First-principles data

| Crystal | Space group | Method | Remark | Result |
|---|---|---|---|---|
| O3-NaScO2 | #166 | PET-OMat-S (machine-learned potential) | doubtful | mean lattice thermal conductivity at 300 K 9.758 W/(m K); lattice thermal conductivity across the c axis at 300 K 12.21 W/(m K); lattice thermal conductivity along the c axis at 300 K 4.861 W/(m K); mean lattice thermal conductivity at 300 K with a single isotope of each element 9.761 W/(m K) |
| ordered BeTe0.75Se0.25 | #215 | DFT-PBEsol | - | mean lattice thermal conductivity at 300 K 47.11 W/(m K); mean lattice thermal conductivity at 300 K with a single isotope of each element 70.78 W/(m K) |